Calculated properties

Formula, Space group, Case, Method, Remark, Result, experimental value
MgCr4S8, R-3m, -, DFT-r2SCAN, -, bulk resistivity times mean free path along the axis where the product is largest 84.4 ×10⁻¹⁶ Ω m²; spin polarization P of the electric current 96 %, -
Ta2W5, "R-3m, #166", -, DFT-PBEsol, -, electrical resistivity at 300 K 4.4 μΩ·cm, -
Ag4Zn5Sn, "Immm, #71", -, DFT-r2SCAN, -, bulk resistivity times mean free path along the axis where the product is largest 11.4 ×10⁻¹⁶ Ω m², -
YAl2Si2, "P-3m1, #164", -, DFT-r2SCAN, -, average formation energy E_f for a vacancy set 0.96 eV, -
wurtzite CdSe, "P6_3mc, #186", -, DFT-PBEsol, doubtful, average κL at 300 K 7.313 W/m-K; κ_lat ⊥ c at 300 K 6.987 W/m-K; κph ∥ c at 300 K 7.963 W/m-K; orientation-averaged phonon thermal conductivity at 300 K for isotopically pure material 7.499 W/m-K, "thermal conductivity = 0.09 W/(cm K) (wurtzite, 300 K), thermal conductivity = 6.2 W/(m K) (hexagonal, point group 6mm, single crystal, in the basal plane, 293 K), thermal conductivity = 6.9 W/(m K) (hexagonal, point group 6mm, single crystal, along c, 293 K)"
Zr3IBr7, "P3m1, #156", -, r²SCAN+rVV10, -, volume 30.1 Å³ per atom, -
CsCl-type ScPt(211), -, -, r²SCAN+rVV10, -, E_vac − EF 3.51 eV, -
Ba5(AsO4)3S, "P2_1/m, #11", -, DFT-r2SCAN, -, E_hull 64 meV/atom; cohesive energy (E_coh) 5.07 eV atom⁻¹; mass per unit volume 4.99 g cm⁻³, -
Cd5Hg3S7Te, Cm, -, DFT-PBEsol, -, volume 26.1 Å³ per atom, -
TaMoN, "P4/nmm, #129", "lanthanum substituting for tantalum, 25% La substitution", DFT (LDA), -, D(E) averaged from about 0.4 eV below to about 0.4 eV above EF 0.369 states/eV per atom, -
Y6SnAs2Se3, C2/m, -, r²SCAN+rVV10, -, perceptual lightness L* 61; CIE a* 2; b* value -2; colour coordinate C* (CIELAB) 2, -
SnWO4, "Ama2, #40", -, "r²SCANh, of the electrons alone, at long wavelengths", -, refractive index anisotropy (Δn) 0.449; index of refraction 2.467, -
Ni2IrGe, P4/mmm, -, DFT-r2SCAN, -, absolute value of the spin moment μS at the Ni site (SOC included) 0.44 μ_B; net spin magnetisation including spin-orbit coupling 0.87 μB per formula unit, -
Al2B3As3Sb2, "Imm2, #44", under 16 GPa, DFT-r2SCAN, -, smallest first-neighbour distance of aluminum 2.312 Å, -
Ba2FeMoO6, Immm, -, r²SCAN+U shifted to the HSE06 gap, -, direct absorption coefficient at 589 nm 16 per μm; ideal PCE at 0.5 μm absorber thickness (direct transitions only) 16.3 %, -
Ag2HgSnTe3S, "Cm, #8", "sulfur-site vacancy, in the growth limit that most favours this defect", r²SCAN+rVV10 with HSE06 band edges, further charges may be stable, formation energy at the VBM for charge state 0 1.19 eV, -
Zr3Pd2PtIn3, "P-62m, #189", -, DFT-PBEsol, -, frequency of the lowest Γ-point optical mode (negative values denote imaginary frequencies) 79.96 cm⁻¹, -
LaRh2Al2, "I4/mmm, #139", -, DFT-r2SCAN, -, La 5d partial density of states at the Fermi level per eV per La atom 0.54; La 4f partial density of states at the Fermi level per eV per La atom 0.064; Rh 4d partial density of states at the Fermi level per eV per Rh atom 0.31; Al 3p partial density of states at the Fermi level per eV per Al atom 0.40, -
FrLiMgSe2, "I-4m2, #119", -, r²SCAN+rVV10, -, mean Fr Bader volume 41.5 Å³; mean Li Bader volume 3.6 Å³; mean Mg Bader volume 6.6 Å³; mean Se Bader volume 44.0 Å³, -
PbHfCl6, "P-31c, #163", -, r²SCAN+rVV10, -, calculated monolayer band gap 4.34 eV; calculated monolayer band gap with spin-orbit coupling 3.99 eV, -
Sr2ZnGe, "P2_1/m, #11", -, G0W0 from HSE06 with spin-orbit coupling, -, "E_inv (G0W0, negative for inverted bands) 0.85 eV; classification margin from one-shot GW 0.85 eV", -
La2ScAu4Al3, "P-4m2, #115", -, DFT-r2SCAN, -, bulk resistivity times mean free path along the axis where the product is largest 41.0 ×10⁻¹⁶ Ω m², -
C46H26Cl6, P-1, -, r²SCAN+rVV10 shifted to the HSE06 gap, -, direct optical absorption onset E_onset at 10 μm⁻¹ 0.44 eV; ideal PCE at 0.5 μm absorber thickness (direct transitions only) 9.6 %, -
V14WMo, Cmmm, -, DFT-r2SCAN, -, bulk modulus 165 GPa, -
Cu2CdSnTe2Se2, "C2, #5", temperature: 300, r²SCAN+rVV10, -, c-axis lattice thermal conductivity at 300 K from the Boltzmann transport equation with r2SCAN 4.14 W/m-K, -
Sc2NbZn, "P4/mmm, #123", -, DFT-r2SCAN, -, 400–700 nm absorption cross section per volume of a sphere in water in the small-particle limit 17 μm²/μm³; 700–1350 nm absorption cross section per volume of a sphere in water in the small-particle limit 5.3 μm²/μm³, -
FeCoRhPt, "I-4m2, #119", -, DFT-r2SCAN, -, density of states at the Fermi energy 0.58 per eV per atom, -
Ag3Au4Ga4, "P-1, #2", -, DFT-r2SCAN, -, Au–Ga nearest-neighbor distance 2.56 Å; Ag–Au nearest-neighbor distance 2.93 Å; Ag–Ga nearest-neighbor distance 2.96 Å, -
I-4 Ni3P(110) on Fm-3m La(110), -, -, r²SCAN+rVV10, -, work of separation per unit area 3.02 J m-2; shortest interatomic distance across the interface 2.69 Å; work function of Ni3P minus that of La 1.93 eV, -
Cu2ZnMnIn2O6, "Pm, #6", -, r²SCAN+U, -, mass per unit volume 5.91 g cm⁻³; E_hull (compound itself excluded from the hull) 122 meV/atom; electronic density of states at the Fermi level N(EF) 0.07 per eV per atom, -
TaIrNi2, "P4/mmm, #123", -, DFT-r2SCAN, -, Debye temperature from elastic constants 407.8 K, -
ordered Hf0.5Zr0.5O2, "I4_1/a, #88", p-type transport, r²SCAN+SOC, -, Seebeck coefficient at 900 K and a carrier concentration of 1e+18 cm⁻³ 905 μV/K; Seebeck coefficient at 900 K and a carrier concentration of 1e+19 cm⁻³ 706 μV/K; Seebeck coefficient at 900 K and a carrier concentration of 1e+20 cm⁻³ 508 μV/K; Seebeck coefficient at 900 K and a carrier concentration of 1e+21 cm⁻³ 311 μV/K, -